According to GGA-PBEsol, Br₅IrNa₂ (P4/mmm) has a cell volume (8 atoms) of 243.2 Å³.
According to MACE-MPA-0 (machine-learned potential), CdHg₂Te₃ (P3m1) has a cell volume (6 atoms) of 221.7 Å³.
According to r²SCAN, S₅SeSr₆ (C2/m) has a unit cell volume of 674.9 Å³, a number of formula units Z of 2 and a volume per atom of 28.12 Å³.
At the r²SCAN level, H₂Na₂Se (C2/c) shows a conventional cell volume (Z = 4) of 327.6 Å³.
According to MACE-MPA-0 (machine-learned potential), NiAs-type nickel(II) telluride has a volume of the conventional unit cell (4 atoms) of 74.95 Å³.
According to r²SCAN, KTlZn2P2 (P-3m1) has a cell volume (6 atoms) of 143.1 Å³.
According to SCAN, K2CdSiSe4 (I-42m) has a conventional cell volume of 432.4 Å³, a number of formula units Z of 2 and a volume per atom of 27.03 Å³.
At the r²SCAN level, Ag5Ga3 (P-4m2) shows a conventional cell volume of 135.4 Å³ and a number of atoms in the cell of 8.
According to r²SCAN, CuSe (copper(II) selenide) (F-43m) has a cell volume (Z = 4) of 160.8 Å³ and a volume per atom of 20.10 Å³.
According to r²SCAN, Ga₄In₂Mg₅O₂₄P₄ (C2/m) has a cell volume V (78 atoms) of 849.4 Å³.
According to MACE-MPA-0 (machine-learned potential), SSe₂Y₂ (P-6m2) has a unit cell volume of 151.9 Å³, a number of formula units Z of 1 and a volume per atom of 30.37 Å³.
According to r²SCAN+D3(BJ)+SOC, RbTaSI4 (C2) has a unit cell volume (14 atoms) of 522.7 Å³.